Computed values

NiNpCl6 [P-31m] by HSE06 → maximum absolute local magnetic moment on Np (atomic-sphere integration) 2.87 Bohr magnetons, maximum absolute local magnetic moment on Ni (atomic-sphere integration) 1.67 Bohr magnetons